Computed values

We ran PBEsol on Pt1 Sc6 Se2 (space group P6̄2m) and found that its unit cell volume is 175.6 Å³, its number of formula units Z is 1 and its volume per atom is 19.52 Å³.
When Mn1 N1 (space group F4̄3m) is calculated with r2SCAN, the unit cell volume is 87.76 Å³ and the number of atoms in the cell is 8.
When Li6BaNiO6 (space group R-3m) is calculated with PBE, the unit cell volume (hexagonal axes, 42 atoms) is 405.3 Å³ and the volume per atom is 9.650 Å³.
We ran r2SCAN on Bi3 Sc4 Se1 (space group Cmmm) and found that its unit cell volume is 407.2 Å³ and its number of formula units Z is 2.
When Ag1 Ga1 In1 Li1 S4 (space group C2) is calculated with r2SCAN, the unit cell volume (16 atoms) is 356.1 Å³.
We ran MACE-MPA-0 (machine-learned potential) on Hf4 Hg1 Pt4 Zn3 (space group P1̄) and found that its unit cell volume is 212.3 Å³ and its number of formula units Z is 1.
We ran RPBE on Br1 S1 Sb1 (space group Pnma) (remark: it relaxed far from the starting structure) and found that its unit cell volume (Z = 4) is 499.7 Å³ and its volume per atom is 41.64 Å³.
We ran PET-OMAD-S (machine-learned potential) on AlTaO4 (space group C2/m) and found that its unit cell volume is 283.0 Å³ and its number of formula units Z is 4.
We ran r²SCAN+D3(BJ) on C1 Cl1 N1 (space group R3m) and found that its unit cell volume (hexagonal axes, Z = 3) is 175.5 Å³.
We ran r²SCAN+U on Cs2NiFeO4 (space group R-3) and found that its unit cell volume (hexagonal axes) is 872.2 Å³ and its number of formula units Z is 6.
We ran PET-OMat-S (machine-learned potential) on dhcp Pd and found that its unit cell volume is 61.42 Å³ and its number of atoms in the cell is 4.
When Co1 Sc1 Sn1 (space group P4₂/mmc) is calculated with r2SCAN, the unit cell volume is 117.1 Å³ and the number of formula units Z is 2.
We ran MACE-MPA-0 (machine-learned potential) on Sc3Si (space group Pnma) and found that its unit cell volume is 352.4 Å³ and its number of atoms in the cell is 16.
When BaCrF7 (space group P21/c) is calculated with r2SCAN, the unit cell volume (Z = 4) is 564.5 Å³ and the volume per atom is 15.68 Å³.
We ran r2SCAN on Mo1 Sb2 (space group C2/m) and found that its unit cell volume is 257.6 Å³, its number of atoms in the cell is 12 and its volume per atom is 21.47 Å³.
When Ga2 Ge1 Mg1 N4 (space group I4̄) is calculated with r2SCAN, the unit cell volume (16 atoms) is 184.7 Å³.